DFT results

1. Pa2CTe2 (space group C2/m): r2SCAN meta-GGA magnetic moment per formula unit 0.00 μB
2. Ba2OsInO6 (space group Fm-3m): HSE06 hybrid DFT (remark: not the ground state) total spin moment per formula unit 3.0 μB
3. VHfPtSe6 (space group P3m1): rev-vdW-DF2 (remark: another spin order may be lower) total magnetic moment 1.18 μB/formula unit
4. Ni7LiCu4 (space group Pmm2): r2SCAN meta-GGA (remark: another spin order may be lower) net moment per formula unit 3.74 μB
5. β-GeBr4: r²SCAN+rVV10 net moment per formula unit 0.00 μB
6. AgLuS2 (space group I41md): r2SCAN meta-GGA magnetic moment 0.00 μB per formula unit
7. CrFeCoSn (space group F-43m): DFT (PBEsol) (remark: another spin order may be lower) magnetic moment per formula unit 3.02 μB
8. In2SnTe (space group I-42d): HSE06+D3 magnetic moment 0.00 μB per formula unit